Zr2Si (I4/mcm) was studied in r2SCAN+rVV10, where its share of sunlight that a flat surface absorbs equals 44 %, its plasmonic quality −ε1/ε2 at 633 nm equals 0.00 and its reflectance at 633 nm equals 54 %.

ZrBeSi (P63/mmc) was studied in isotropic Eliashberg theory in PBEsol, where its superconducting temperature by isotropic Eliashberg theory equals 0.0 K.

Ra2AcBiO6 (R-3) was studied in HSE06 hybrid DFT, where its calculated band gap equals 3.37 eV.

Within RPBE, Nb2Zr2CN (P4mm) is found to have a density of states within about 0.2 eV of the Fermi level of 0.676 states/eV per atom.

Within r2SCAN+rVV10, Cs2GeTe2S (P-1) is found to have a net moment of 0.00 μB/atom.

Na21Ba5B24 (P4/mmm) (wavelength: 800, thickness: 10) was studied in r2SCAN meta-GGA, where its least plasma energy over polarisations equals 0.22 eV, its ratio of the second-greatest to the greatest of the three principal plasma energies equals 1, its reflectance at 800 nm equals 89 %, its plasmonic quality −ε1/ε2 at 800 nm equals 5.43, its lightness L* equals 73 and its redness a* equals 18.

Within r2SCAN meta-GGA, LiMnMoF6 (P-31c) is found to have a density of 4.19 g/cm³, an energy above competing phases of -8 meV/atom and a cohesive energy of 4.58 eV/atom.

Within HSE06 hybrid DFT, BaAgP (P-6m2) is found to have an energy of formation of -0.82 eV/atom.

In experiments on Ca2Si (Pnma), the band gap is 0.9 eV (298 K). Within GGA-PBEsol, orthorhombic Ca2Si (Pnma) is found to have a calculated least direct gap of 0.16 eV.

AlB2-type MgB2 (P6/mmm) (-1.6% uniaxial strain along [0001]) was studied in r2SCAN meta-GGA, where its resistivity times mean free path, ρλ (in the basal plane) equals 8.789 10⁻¹⁶ Ω m², its resistivity times mean free path, ρλ (along c) equals 10.14 10⁻¹⁶ Ω m², its energy relative to the unstrained cell equals 2.070 meV/atom and its uniaxial stress, positive in tension equals -4.789 GPa.

Experiment gives unstrained BeTe (F-43m) a band gap of 2.8 eV. zinc-blende BeTe ((001) biaxial strain, ε = +1.6%) was studied in GGA-PBEsol, where its calculated band gap equals 1.61 eV.

Within r2SCAN meta-GGA, ZnCo3O4 (Pmn21) is found to have a calculated band gap of 0.37 eV.